| Formula | Space group | Method | Result |
|---|---|---|---|
| Zn3Ag5 | Amm2 | PET-OMAD-S (machine-learned potential) | conventional cell volume (Z = 2) 248.9 Å³; volume per atom 15.55 Å³ |
| Na2CoO2 | R-3m | PBEsol | unit cell volume (hexagonal axes) 209.6 Å³; number of formula units Z 3; volume per atom 13.98 Å³ |
| Hf2ZnNi3Al2 | P3m1 | MACE-MPA-0 (machine-learned potential) | unit cell volume 119.6 Å³; number of formula units Z 1; volume per atom 14.96 Å³ |
| ZnMn2SnO6 | R3 | B1WC | unit cell volume (hexagonal axes) 319.2 Å³; number of formula units Z 3 |
| BaAgAl | P2_1/c | r2SCAN | unit-cell volume (12 atoms) 350.6 Å³ |
| Rb2ZnBr4 | P2_1/m | r2SCAN+rVV10 | unit cell volume (Z = 2) 477.5 Å³ |
| AuGa24B7N32 | P1 | r2SCAN | unit cell volume 669.4 Å³; number of atoms in the cell 64 |
| K2AgTaS4 | Fddd | r2SCAN+rVV10 | unit cell volume 1728 Å³; number of formula units Z 8; volume per atom 27.00 Å³ |